MgAl2Se4 (space group R-3m), Mg on Al's site
functional: r2SCAN+rVV10 with HSE06 band edges
remark: further charges may be stable
unpaired electrons (charge 0): 1
unpaired electrons (charge -1): 0.00

HfSnO3 (space group R-3), holes
functional: HSE06 with spin–orbit coupling
Seebeck coefficient at 600 K (doping 1e+18 per cm³): 502 μV/K
Seebeck coefficient at 600 K (doping 1e+19 per cm³): 306 μV/K
Seebeck coefficient at 600 K (doping 1e+20 per cm³): 131 μV/K

BaZnPb (space group P63/mmc)
functional: r2SCAN with spin–orbit coupling
remark: The undoped crystal's own electrons and holes change the coefficient by 10 μV/K or more up to 10²⁰ per cm³ at 300 K, up to 10²⁰ at 600 K and up to 10²¹ at 900 K, and the second set's often at heavier doping and lower temperature too. Those values, of which some even have their sign reversed, hang on the overlap, and on giving electrons and holes the same relaxation time. r2SCAN can close a real gap
undoped Seebeck coefficient with scattering by density of states (300 K): 13 μV/K
undoped Seebeck coefficient with scattering by density of states (600 K): 28 μV/K
undoped Seebeck coefficient with scattering by density of states (900 K): 28 μV/K

CoPdTeO6 (space group P-31c), at a temperature of 600 K
functional: r2SCAN+U
cubic forces at classical thermal displacements percent of harmonic: 17
four phonon percent of heat carrying phonons scattering: 10
tunnelling percent of conductivity: 7